Calculated properties

We ran r²SCAN on AcFeN₂ in P3₁21, no. 152 and found that its nitrogen 2p occupation number per atom is 4.1 and its band center ε_2p − E_VBM of occupied N states is -2.90 eV. We ran r²SCAN+rVV10 on C₄H₁₂O₃P₂ in C2/c, no. 15 and found that its hole effective mass along a direction 18° from [101] is 4.1 m0 and its hole effective mass along a direction 7° from [101̄] is 18 m0. We ran r²SCAN+rVV10 on BiCl2F in Immm and found that its me* is 0.73 m0. We ran r²SCAN on Pd₅GaSe in P4/mmm, no. 123 and found that its bulk modulus is 147 GPa. When ZnBeSe2 in P-4m2 (at 300 K) is calculated with r²SCAN, the lattice thermal conductivity κL is 22 W/(m K), the kL (no isotope scattering) is 25 W/(m K), the lattice contribution to the thermal conductivity with 100 nm grains is 11 W/(m K), the lattice thermal diffusivity is 12 mm²/s, the constant-volume volumetric heat capacity ρc_v is 1.84 MJ/(m³ K) and the heat-capacity-weighted anharmonic linewidth (% of frequency) is 0.58. When Mg₁₄NbZn in Amm2, no. 38 is calculated with r²SCAN, the volume is 21 Å³ per atom. We ran CAM-B3LYP on C10H9IN2O in P-1 and found that its theoretical smallest direct gap is 6.786 eV. When HAsTeO₅ in P2₁/c, no. 14 is calculated with r²SCAN+rVV10, the average on-site force constant of H is 194 N/m, the average on-site force constant of As is 761 N/m, the average on-site force constant of Te is 366 N/m and the average on-site force constant of O is 275 N/m. When Cd5ZnSeS3Te2 in Cm is calculated with Stillinger-Weber (force field) (remark: without LO-TO splitting), the maximum zone-center phonon frequency (no LO-TO splitting) is 404 cm⁻¹. When the Fᵢ–C_Ga pair in wurtzite GaN in P6₃mc, no. 186 is calculated with HSE (remark: C_Ga–F_i(+2) can rearrange into a lower defect; C_Ga–F_i can rearrange into a lower defect; F_i can rearrange into a lower defect), the binding energy for p-type limit, EF = Ev (positive = bound) is 1.00 eV. When FeNi₃ in Pmmn, no. 59 is calculated with r²SCAN, the small-sphere absorption in water over the 400–700 nm range is 11 μm²/μm³ and the small-sphere absorption in water over the 700–1350 nm range is 4.0 μm²/μm³. We ran HSE on YLuBiO₂ in I4mm, no. 107 and found that its lowest zone-center optical phonon frequency (negative if imaginary) is 52.28 cm⁻¹. When Zn2FeRh3O8 in R-3m is calculated with r²SCAN+U, the density of states effective mass for electrons is 11 m0, the electron effective density of states (Nc) at room temperature is 8.7e+20 cm⁻³, the splitting between the lowest CB and the next like-spin CB is 0.00 eV, the effective mass of holes is 2.6 m0, the mdh* is 2.8 m0 and the 300 K effective density of valence-band states NV is 1.2e+20 cm⁻³. When Rb₂TlTeS in P2₁/m, no. 11 is calculated with r²SCAN+rVV10, the ħω_p (intraband, unscreened) is 2.68 eV, the lowest unscreened intraband plasma energy over electric-field directions is 0.12 eV, the energy of the lowest-lying plasmon is 1.85 eV, the interband absorption edge is 2.03 eV, the width of the transparency window above the plasmon is 0.18 eV and the αs (opaque sample) is 70 %. When La2Ni7Al12 in P-6 is calculated with r²SCAN, the real permittivity ε′ at 633 nm is 2.8 and the ε″(633 nm) is 20. When AgCdInSe₃ in Cm, no. 8 is calculated with HSE, the theoretical band gap Eg is 0.7 eV. When Cs₄GaBr₇ in C2, no. 5 is calculated with HSE, the theoretical band gap Eg is 3.7 eV. We ran r²SCAN on MgNa₂SnS₄ in I4̄, no. 82 (on the lattice of MgNa2SnSe4) and found that its harmonic average of the effective mass of holes over crystal directions is 0.912 m0, its G_VRH is 11.24 GPa, its Hill Young's modulus EH is 27.34 GPa, its C11 is 38.04 GPa and its C12 is 3.65 GPa. We ran HSE on diffusion of O-site F via O vacancies in bixbyite In₂O₃ (q = +1) (remark: r2SCAN's barrier changed by -0.48 eV from the smaller supercell to the larger, so it may not be converged in the cell's size; The final single points moved r2SCAN's barrier by +0.17 eV, so it depends on the k-points, or on which electronic state a run finds; At the lowest form or the saddle a carrier is only weakly bound, and spreads over much of the supercell; r2SCAN's value in the smaller cell, where this and the later corrections are taken, differs from the larger cell's by 0.31 eV; this method missed its lab check) and found that its energy barrier for migration in three dimensions is 1.43 eV. We ran r²SCAN on the neutral point defect Oᵢ in VGa₂O₄ in Imma, no. 74 (28-atom cell, from the pure elements) and found that its defect formation enthalpy ΔHf is -0.7 eV. When a randomly mixed alloy of (La₀.₉Bi₀.₁)₂Sn₂O₇ in Fd3̄m, no. 227 is calculated with HSE (remark: The cell didn't keep the structure that is given, since the atoms of one kind of site moved 0.08 Å together, so its values are those of a distorted form), the theoretical band-gap energy (incl. SOC) is 4.29 eV. When the (101) face of Ba₂IrO₅ in Pnma, no. 62 (terminated by 2 O over Ba) is calculated with r²SCAN, the filled surface-state position with respect to the VB maximum is 0.44 eV, the energy of the lowest unoccupied surface state below the CBM is 0.17 eV and the directionally averaged tensile surface stress is 0.2 N/m. We ran r²SCAN on KBi₂CuS₄ in Cmc2₁, no. 36 (remark: signs depend on the cell's orientation) and found that its piezo coefficient d15 is 20.5 pC/N, its piezo coefficient d24 is 2.0 pC/N, its piezo coefficient d31 is -2.0 pC/N, its piezo coefficient d32 is 15.0 pC/N and its piezo coefficient d33 is 48.7 pC/N. We ran r²SCAN on KNpB12 in Fm-3m and found that its potassium 3p occupation number per atom is 6.0, its barycentre of the filled part of the K 3p band referenced to the Fermi energy is -13.22 eV, its neptunium 6d occupation number per atom is 1.5, its barycentre of the filled part of the Np 6d band referenced to the Fermi energy is -4.67 eV, its neptunium 5f occupation number per atom is 4.2 and its barycentre of the filled part of the Np 5f band referenced to the Fermi energy is -0.69 eV.